Computed values

With r²SCAN, we obtain for trigonal SrNb (P-3m1, trigonal) a unit cell volume (Z = 6) of 474.8 Å³.
With OFR2, we obtain for hexagonal Nb2PtAl3 (P6_3/mmc, hexagonal) a unit cell volume (12 atoms) of 184.8 Å³.
With rev-vdW-DF2, we obtain for BaSn2 (P6/mmm) a unit cell volume (Z = 1) of 110.5 Å³.
With r²SCAN, we obtain for Mn2Si3 (P-4c2) a unit cell volume (Z = 4) of 250.4 Å³.
Calculations on orthorhombic Cu3VSe4 (Pmn2_1, orthorhombic) with r²SCAN yield a unit cell volume of 337.3 Å³ and a number of formula units Z of 2.
With GGA-PBEsol, we obtain for tetragonal CoF2 (P4_2/mnm, tetragonal) a unit cell volume of 67.64 Å³, a number of atoms in the cell of 6 and a volume per atom of 11.27 Å³.
With r²SCAN, we obtain for CuSi3 (Cmcm) a unit cell volume (Z = 40) of 2782 Å³.
With HSE12s, we obtain for Nb3Cu2 (I4/mmm) a unit cell volume of 157.2 Å³ and a number of formula units Z of 2.
With r2SCAN+rVV10, we obtain for cubic RhCu7 (Fm-3m, cubic) a unit cell volume (32 atoms) of 373.7 Å³.
With r2SCAN+rVV10, we obtain for monoclinic K3Nd2YSe6 (C2/m, monoclinic) a unit cell volume of 716.2 Å³, a number of atoms in the cell of 24 and a volume per atom of 29.84 Å³.
With GGA-PBEsol, we obtain for antifluorite Mg2Sn (Fm-3m, cubic) a unit cell volume (Z = 4) of 306.8 Å³.
Calculations on In4AlP3Sb2 (Cm) with PET-OMat-S (machine-learned potential) yield a unit cell volume of 573.8 Å³ and a number of atoms in the cell of 20.
With HSE, we obtain for monoclinic AuGaSeTe (Cc, monoclinic) (remark: doubtful: it relaxed to a cell whose proportions differ from the given one's by over 8%) a unit cell volume of 441.7 Å³ and a number of atoms in the cell of 16.
With GGA-PBE, we obtain for hexagonal Sm3Fe13B2 (P6/mmm, hexagonal) a unit cell volume of 247.9 Å³ and a number of atoms in the cell of 18.
With r²SCAN, we obtain for rocksalt ZnO (Fm-3m, cubic) a unit cell volume (Z = 4) of 77.68 Å³.
With PET-OMAD-S (machine-learned potential), we obtain for Ti2NbAl3 (P-3m1) a unit cell volume of 96.60 Å³, a number of formula units Z of 1 and a volume per atom of 16.10 Å³.
With PET-MAD-S 1.6+D3(BJ) (machine-learned potential), we obtain for monoclinic Ta3VS10 (Pm, monoclinic) a unit cell volume (Z = 1) of 374.1 Å³ and a volume per atom of 26.72 Å³.
Calculations on orthorhombic ordered SnSe0.4Te0.6 (Immm, orthorhombic) with r²SCAN yield a unit cell volume of 606.0 Å³ and a number of atoms in the cell of 20.
Calculations on WVS4 (P-6m2) with PBE+D3(BJ) yield a unit cell volume (6 atoms) of 101.6 Å³.
With r2SCAN+D3(BJ), we obtain for orthorhombic Ba2PdO4 (Cmmm, orthorhombic) a unit cell volume of 269.6 Å³ and a number of formula units Z of 2.
Calculations on Sc2AlRu3 (P-3m1) with GGA-PBE yield a unit cell volume of 93.27 Å³, a number of formula units Z of 1 and a volume per atom of 15.54 Å³.
With GGA-PBEsol, we obtain for TiAu2 (I4/mmm) a unit cell volume of 98.53 Å³ and a number of atoms in the cell of 6.
Calculations on monoclinic Hf5ZrN6 (P2/m, monoclinic) with GGA-PBEsol yield a unit cell volume (Z = 1) of 136.8 Å³ and a volume per atom of 11.40 Å³.
Calculations on tetragonal La2Fe2O3S2 (I4/mmm, tetragonal) with r2SCAN+rVV10 yield a unit cell volume (18 atoms) of 288.0 Å³.
Calculations on tetragonal CaRhAl5 (P4/mmm, tetragonal) with r²SCAN yield a unit cell volume of 126.6 Å³ and a number of formula units Z of 1.
With GGA-PBEsol, we obtain for CuZrF6 (C2/m) a unit cell volume (16 atoms) of 256.1 Å³.
With r²SCAN, we obtain for CaNi2Si2 (I4/mmm) a unit cell volume (10 atoms) of 151.3 Å³.
Calculations on trigonal Al6N2P3As (P3m1, trigonal) with r²SCAN yield a unit cell volume (12 atoms) of 207.2 Å³.
With r2SCAN+U, we obtain for cubic Tl2CuCrBr6 (Fm-3m, cubic) a unit cell volume of 1099 Å³ and a number of atoms in the cell of 40.
With r²SCAN, we obtain for L12 Mg3In a unit cell volume of 88.92 Å³, a number of atoms in the cell of 4 and a volume per atom of 22.23 Å³.
Calculations on InGa2N2As (P3m1) with GGA-PBEsol yield a unit cell volume (6 atoms) of 97.45 Å³.
With PET-MAD-S 1.6 (machine-learned potential), we obtain for tetragonal SrAgGaGe2 (I-4m2, tetragonal) a unit cell volume of 216.0 Å³ and a number of formula units Z of 2.